Calculated properties

| formula | space group | functional | result |
|---|---|---|---|
| PrCoO3 | Pnma | r2SCAN+U | cell volume 227.8 Å³; number of atoms in the cell 20 |
| PbTiO2Se | P4/mmm | MACE-MPA-0 (machine-learned potential) | cell volume 83.44 Å³; number of atoms in the cell 5 |
| Ti4SnB4S | P-6m2 | PBE | cell volume 119.3 Å³; number of atoms in the cell 10; volume per atom 11.93 Å³ |
| KV2Mo2O8(AsO4) | P-1 | r2SCAN+rVV10 | cell volume (Z = 2) 532.4 Å³ |
| Mg2NiIrO6 | P-1 | r2SCAN+U | cell volume 215.0 Å³; number of atoms in the cell 20 |
| In2Ga3Sb3As2 | R3m | AM05 | cell volume (hexagonal axes, 30 atoms) 860.6 Å³; volume per atom 28.69 Å³ |
| BaPbW2O8 | I-4 | r2SCAN | cell volume 382.3 Å³; number of formula units Z 2 |
| Mn2SnS4 | Cmmm | PBEsol | cell volume 262.9 Å³; number of atoms in the cell 14 |
| NpOs2Si2 | I4/mmm | rMS-RPBEl | cell volume 163.4 Å³; number of atoms in the cell 10; volume per atom 16.34 Å³ |
| Heusler ScCu2In | - | r2SCAN | cell volume (16 atoms) 258.0 Å³ |
| Al(PO3NH3)(SO4) | P3 | r2SCAN+rVV10 | cell volume (Z = 1) 142.7 Å³ |
| NaAuF4 | I4/mcm | r2SCAN | cell volume 329.0 Å³; number of atoms in the cell 24 |